Calculated properties

With PET-OMAD-S+D3(BJ) (machine-learned potential), we obtain for rhombohedral tungsten(IV) sulfide ([11̄00]–[0001] shear strain: +1.2%) a lowest zone-center optical phonon frequency (negative if imaginary) of 289.1 1/cm. With GGA-PBE, we obtain for D022 vanadium trialuminide a lowest zone-center optical phonon frequency (negative if imaginary) of 214.6 1/cm. Calculations on rhombohedral cadmium germanium nitride (R3̄m, No. 166) with GGA-PBEsol yield a lowest zone-center optical phonon frequency (negative if imaginary) of 81.53 1/cm. Calculations on hexagonal TiWAlC (P6₃mc, No. 186) with MACE-MPA-0 (machine-learned potential) yield a lowest zone-center optical phonon frequency (negative if imaginary) of 69.27 1/cm. Calculations on GaSc3N4 (Pmm2) (at 8 GPa) with GGA-PBE yield a lowest zone-center optical phonon frequency (negative if imaginary) of 73.31 1/cm, a relative permittivity ε_r (electronic contribution, averaged over directions) of 7.476 and a directionally averaged long-wavelength refractive index of 2.734. Calculations on tetragonal NbWSi₄ (P4/mmm, No. 123) with GGA-PBEsol yield a lowest zone-center optical phonon frequency (negative if imaginary) of 165.3 1/cm, a phonon contribution to the basal-plane electrical resistivity at 300 K of 12.15 μΩ cm, a c-axis ρ_e-ph at 300 K of 39.30 μΩ cm, an electron-phonon mass enhancement parameter λ of 0.190 and an electron mean free path (EMFP) at 300 K of 14.18 nm. With GGA-PBEsol, we obtain for trigonal KTiS₂ (P3̄m1, No. 164) a lowest zone-center optical phonon frequency (negative if imaginary) of 112.0 1/cm. Calculations on fluorite-type cobalt disilicide (under 5 GPa pressure) with vdW-DF-cx yield a lowest zone-center optical phonon frequency (negative if imaginary) of 361.6 1/cm.